r2SCAN with spin–orbit coupling predicts that Ag₂SnTe₃ [Cmc2₁, #36] (remark: The undoped crystal's own electrons and holes change the coefficient by 10 μV/K or more up to 10¹⁸ per cm³ at 300 K, up to 10¹⁹ at 600 K and up to 10²⁰ at 900 K, and the second set's often at heavier doping and lower temperature too. Those values, of which some even have their sign reversed, hang on the gap, and on giving electrons and holes the same relaxation time. r2SCAN usually makes a gap too narrow. HSE06 gives these bands a gap of 0.38 eV) has an intrinsic Scc(300 K) of -124 uV/K, an intrinsic Scc(600 K) of -81 uV/K and an intrinsic Scc(900 K) of -13 uV/K.

DFT-r2SCAN predicts that CdFO₃Ta [P2₁/m, #11] has an average net Bader charge per Cd atom of 1.43 e, an average net Bader charge per Ta atom of 2.99 e, an average net Bader charge per O atom of -1.21 e and an average net Bader charge per F atom of -0.78 e.

DFT-r2SCAN predicts that AgAs₃S₅ [C2/m, #12] has a shortest As–S bond length of 2.20 Å and a shortest Ag–S bond length of 2.49 Å.

DFT-r2SCAN predicts that Mo3Ga8 [C2/m] has a 400–700 nm absorption cross section per volume of a sphere in water in the small-particle limit of 5.8 μm²/μm³ and a 700–1350 nm absorption cross section per volume of a sphere in water in the small-particle limit of 1.7 μm²/μm³.